Computed values

With r²SCAN, we obtain for the 237Np Mössbauer spectrum of K3Sr2NpO6 (C2/m) an isomeric shift of Np referred to NpAl₂ of -36 mm/s.